Computed values

formula & space group & theory & result \\
\hline
B2 AuZn & - & GGA-PBEsol & volume of the conventional unit cell (2 atoms) 30.64 Å³ \\
CoAgCu2 & Cmmm, no. 65 & EAM (force field) & volume of the conventional unit cell (8 atoms) 106.4 Å³ \\
Hg2MgSSe2 & P-3m1 & SCAN+rVV10 & volume of the conventional unit cell (6 atoms) 129.5 Å³; volume per atom 21.59 Å³ \\
La5Ni6In11 & Cmmm, no. 65 & GGA-PBE & volume of the conventional unit cell (Z = 2) 982.5 Å³ \\
ZrNiAl-type YPdAl & - & GGA-PBEsol & volume of the conventional unit cell (Z = 3) 174.2 Å³; volume per atom 19.36 Å³ \\
CuAg3Al3 & R3, no. 146 & GGA-PBEsol & volume of the conventional unit cell (hexagonal axes, 21 atoms) 321.3 Å³ \\
KBiTi2O6 & R3, no. 146 & HSE & volume of the conventional unit cell (hexagonal axes) 369.6 Å³; number of formula units Z 3; volume per atom 12.32 Å³ \\
Pt & Fm-3m & EAM (force field) & volume of the conventional unit cell (4 atoms) 62.84 Å³ \\